First-principles data

| Formula | Symmetry | Theory | Electron density of states mass [m_e] | Effective density of conduction states at 300 K [per cm³] | Distance to the next conduction band [eV] | Hole mass [m_e] | Hole density of states mass [m_e] | Effective density of valence states at 300 K [per cm³] |
|---|---|---|---|---|---|---|---|---|
| monoclinic Li3Pm2Se6Tm | C2/m | DFT (r2SCAN) | 1.2 | 3.1e+19 | 0.42 | 0.76 | 1.9 | 6.5e+19 |